PBEsol+DMFT at 600 K with a fixed double counting run on tetragonal Ni4Pd (I4/m), double counting: fixed, bands: pbesol, kelvin: 600 finished: magnetic-ion contribution to the states at the poorer edge of the DMFT gap (0 if there is no gap or a wide band sets it) = 0.00 %
r2SCAN+DMFT at 600 K with U = 6.3 eV and a fixed double counting run on Zr2TaFe6 (R-3m), u: 6.3, double counting: fixed, bands: r2scan, kelvin: 600 finished: magnetic-ion contribution to the states at the poorer edge of the DMFT gap (0 if there is no gap or a wide band sets it) = 0.00 %
r2SCAN+DMFT at 600 K with a fixed double counting run on orthorhombic Fe7Ni5 (Cmmm) finished: magnetic-ion contribution to the states at the poorer edge of the DMFT gap (0 if there is no gap or a wide band sets it) = 0.00 %, DMFT lasting moment m averaged over the Fe sites = 1.88 μB
r2SCAN+DMFT at 600 K with a fixed double counting run on monoclinic FeNiAs (Pm) finished: magnetic-ion contribution to the states at the poorer edge of the DMFT gap (0 if there is no gap or a wide band sets it) = 0.00 %, DMFT lasting moment m averaged over the Fe sites = 1.74 μB
PBEsol+DMFT at 600 K with a fixed double counting run on tetragonal ThFeSi3 (I4mm), double counting: fixed, bands: pbesol, kelvin: 600 finished: magnetic-ion contribution to the states at the poorer edge of the DMFT gap (0 if there is no gap or a wide band sets it) = 0.00 %
r2SCAN+DMFT at 600 K with a fixed double counting run on Ag4Cu5O10 (P-1), double counting: fixed, bands: r2scan, kelvin: 600 finished: magnetic-ion contribution to the states at the poorer edge of the DMFT gap (0 if there is no gap or a wide band sets it) = 0.00 %
r2SCAN+DMFT at 600 K with a fixed double counting run on orthorhombic TiMnH (Pmma), double counting: fixed, bands: r2scan, kelvin: 600 finished: magnetic-ion contribution to the states at the poorer edge of the DMFT gap (0 if there is no gap or a wide band sets it) = 0.00 %
PBEsol+DMFT at 600 K with a fixed double counting run on hexagonal Zr3Ti3MnSb2 (P-62m), double counting: fixed, bands: pbesol, kelvin: 600 finished: magnetic-ion contribution to the states at the poorer edge of the DMFT gap (0 if there is no gap or a wide band sets it) = 0.00 %
r2SCAN+DMFT at 600 K with a fixed double counting run on rhombohedral Cr6CN3 (R3), double counting: fixed, bands: r2scan, kelvin: 600 finished: magnetic-ion contribution to the states at the poorer edge of the DMFT gap (0 if there is no gap or a wide band sets it) = 0.00 %
PBEsol+DMFT at 600 K with a fixed double counting run on cubic Sr3YFe4Sn12 (Pm-3n), double counting: fixed, bands: pbesol, kelvin: 600 finished: magnetic-ion contribution to the states at the poorer edge of the DMFT gap (0 if there is no gap or a wide band sets it) = 0.00 %
PBEsol+DMFT at 600 K with a fixed double counting run on A15 Nb3Pt (Pm-3n) finished: magnetic-ion contribution to the states at the poorer edge of the DMFT gap (0 if there is no gap or a wide band sets it) = 0.00 %
r2SCAN+DMFT at 600 K with a fixed double counting run on orthorhombic FeB (Cmcm) finished: magnetic-ion contribution to the states at the poorer edge of the DMFT gap (0 if there is no gap or a wide band sets it) = 0.00 %, DMFT lasting moment m averaged over the Fe sites = 0.89 μB
PBEsol+DMFT at 600 K with U = 6.2 eV run on tetragonal Ba4Sc2Cr4HfV2As2O8 (P4/mmm), u: 6.2, double counting: following, bands: pbesol, kelvin: 600 finished: magnetic-ion contribution to the states at the poorer edge of the DMFT gap (0 if there is no gap or a wide band sets it) = 0.00 %
PBEsol+DMFT at 600 K with J = 0.2 eV and a fixed double counting run on trigonal In2Ti2VS6 (P-31m), j: 0.2, double counting: fixed, bands: pbesol, kelvin: 600 finished: magnetic-ion contribution to the states at the poorer edge of the DMFT gap (0 if there is no gap or a wide band sets it) = 0.00 %
r2SCAN+DMFT at 600 K with a fixed double counting run on orthorhombic VCrMn4Ge2C2 (Amm2), double counting: fixed, bands: r2scan, kelvin: 600 finished: magnetic-ion contribution to the states at the poorer edge of the DMFT gap (0 if there is no gap or a wide band sets it) = 0.00 %
r2SCAN+DMFT at 600 K with a fixed double counting run on orthorhombic Mo6Fe5BeB6 (Pmn2_1), double counting: fixed, bands: r2scan, kelvin: 600 finished: magnetic-ion contribution to the states at the poorer edge of the DMFT gap (0 if there is no gap or a wide band sets it) = 0.00 %
PBEsol+DMFT at 600 K with a fixed double counting run on tetragonal Fe5Co4 (I4/mmm), double counting: fixed, bands: pbesol, kelvin: 600 finished: magnetic-ion contribution to the states at the poorer edge of the DMFT gap (0 if there is no gap or a wide band sets it) = 0.00 %
r2SCAN+DMFT at 600 K run on MnMo3N2 (Imm2), double counting: following, bands: r2scan, kelvin: 600 finished: magnetic-ion contribution to the states at the poorer edge of the DMFT gap (0 if there is no gap or a wide band sets it) = 0.00 %
r2SCAN+DMFT at 640 K with U = 7.4 eV, J = 0.88 eV and a fixed double counting run on Fe2Si (P-3m1), u: 7.4, j: 0.88, double counting: fixed, bands: r2scan, kelvin: 640 finished: magnetic-ion contribution to the states at the poorer edge of the DMFT gap (0 if there is no gap or a wide band sets it) = 0.00 %
r2SCAN+DMFT at 600 K with a fixed double counting run on tetragonal NiPd5Tl2H (P4/mmm), double counting: fixed, bands: r2scan, kelvin: 600 finished: magnetic-ion contribution to the states at the poorer edge of the DMFT gap (0 if there is no gap or a wide band sets it) = 0.00 %
r2SCAN+DMFT at 600 K with a fixed double counting run on Ti6C3O2 (C2/m) finished: magnetic-ion contribution to the states at the poorer edge of the DMFT gap (0 if there is no gap or a wide band sets it) = 0.00 %
r2SCAN+DMFT at 600 K run on orthorhombic YNiO3 (Pnma) finished: magnetic-ion contribution to the states at the poorer edge of the DMFT gap (0 if there is no gap or a wide band sets it) = 0.00 %
PBEsol+DMFT at 600 K with a fixed double counting run on orthorhombic Nb6Mo5Rh (Immm) finished: magnetic-ion contribution to the states at the poorer edge of the DMFT gap (0 if there is no gap or a wide band sets it) = 0.00 %
r2SCAN+DMFT at 600 K run on monoclinic Be2V(PO4)2 (P2_1/c) finished: magnetic-ion contribution to the states at the poorer edge of the DMFT gap (0 if there is no gap or a wide band sets it) = 77 %